r²SCAN with independent particles and HSE06's gap, at 589 nm predicts that orthorhombic ZnTi₃Nb₂O₁₂ [Cmmm, no. 65] has a Δn at 589 nm (for hν < direct E_g) of 0.253 and a sub-direct-gap refractive index n(589 nm) of 2.51. DFT (r2SCAN) predicts that monoclinic SnWO₄ [C2, no. 5] has an ion-clamped dielectric constant (r²SCAN) of 5.14. RPBE predicts that orthorhombic HfNiGe [Pnma, no. 62] (compare: structure) has a V_RPBE of 15.84 Å³ per atom and a ΔE_f (RPBE) of -0.700 eV per atom. DFT-PBEsol gives InScN2 [P3m1] (P3m1 order with 38% unlike pairs) (remark: doubtful: it includes the strain energy of another functional's geometry) an E_rel (reference: P3m1 ordering, 25% unlike pairs) of 8.338 meV atom⁻¹. DFT (LDA) predicts that A15 Mo3Al [Pm-3n] has a V/N of 14.7 Å³ per atom. r²SCAN+rVV10 gives KCdSn [P63/mmc] a solar absorption efficiency of a flat surface of 57 %, a plasmonic quality factor −ε_1/ε_2 at 1550 nm of 0.59, an optical reflectivity at a wavelength of 1550 nm of 71 %, a luminous transmittance in daylight (10 nm film) of 39 %, a reflectivity difference ΔR between polarisations at λ = 1550 nm of 21 points and a principal plasma energy ratio ħω_p,mid/ħω_p,max of 1. VASP (PBEsol with hybrid band edges) predicts that SnSe:Na ([Na] = 10^19.35 cm⁻³, growth temperature 460 °C, anion share 1) (remark: in holes, at the solubility limit) has a log10 of the doping limit in cm⁻³ of 19.95. r²SCAN+rVV10 predicts that cubic LiTl₃Br₆ [Fm3̄m, no. 225] has a crystal density of 6.00 g/cm³, an energy relative to the most stable decomposition products of 44 meV atom⁻¹ and an E_coh per atom of 2.68 eV per atom.